Computed values

formula & symmetry & case & method & remark & top zone-centre optical mode [1/cm] \\
\hline
ScInSb2S6 & R3m & (0001) biaxial strain, ε = -1.5% & rVV10 & without LO-TO splitting & 323 \\
Heusler Co2HfAl & - & - & r²SCAN & without LO-TO splitting & 316 \\
Co2VO3(PO4) & Cm & - & r²SCAN+U & without LO-TO splitting & 1051 \\
PbPtO4 & I41md & - & GGA-PBEsol & without LO-TO splitting & 719 \\
ZnZrO3 & R-3 & - & PET-OMat-S (machine-learned potential) & without LO-TO splitting & 625 \\
Si2Ge3C & Imm2 & - & GGA-PBEsol & without LO-TO splitting & 644 \\
Hf2SiN & P63/mmc & - & HSE & without LO-TO splitting & 535 \\
HgZn3S3Se & R3m & - & r²SCAN & without LO-TO splitting & 335 \\